{"formula": "RbLi2SbBr6", "sg": "R-3", "case": "+1.6% biaxial strain in the (0001) plane, other dimensions held", "xc": "vdW-DF-cx", "energy relative to the unstrained cell [meV/atom]": 2.277, "mean in-plane stress, positive in tension [GPa]": 0.672}
{"formula": "Mg2ZnAs2", "sg": "Ibam", "case": "uniaxially strained by +1.5% along [001]", "xc": "TM", "energy relative to the unstrained cell [meV/atom]": 0.708, "uniaxial stress, positive in tension [GPa]": 0.840}
{"formula": "CaIn2O4 (calcium indium oxide)", "sg": "Fd-3m", "case": "(001) in-plane biaxial strain of -3.6%", "xc": "SevenNet-0 (machine-learned potential)", "energy relative to the unstrained cell [meV/atom]": 13.79, "mean in-plane stress, positive in tension [GPa]": -4.228}
{"formula": "Si3As4", "sg": "P-43m", "case": "-4.5% uniaxial strain along [111]", "xc": "GGA-PBEsol", "energy relative to the unstrained cell [meV/atom]": 17.40, "uniaxial stress, positive in tension [GPa]": -5.806}
{"formula": "CaBe2Ge2-type YIr2Si2", "case": "+2.4% [001] uniaxial strain, lateral dimensions fixed", "xc": "PET-OMat-S (machine-learned potential)", "energy relative to the unstrained cell [meV/atom]": 7.772, "uniaxial stress, positive in tension [GPa]": 5.974}
{"formula": "KYS2", "sg": "R-3m", "case": "+1% biaxial strain in the (11-20) plane", "xc": "WC", "energy relative to the unstrained cell [meV/atom]": 1.553, "mean in-plane stress, positive in tension [GPa]": 0.968}
{"formula": "In5NP4", "sg": "R3m", "case": "uniaxially strained by +3% along [0001]", "xc": "GFN1-xTB (tight binding)", "energy relative to the unstrained cell [meV/atom]": 5.993, "uniaxial stress, positive in tension [GPa]": 2.580}
{"formula": "CsCl-type PdCu", "case": "(111) in-plane biaxial strain of -0.5%", "xc": "PET-OMAD-S (machine-learned potential)", "energy relative to the unstrained cell [meV/atom]": 0.699, "mean in-plane stress, positive in tension [GPa]": -1.746}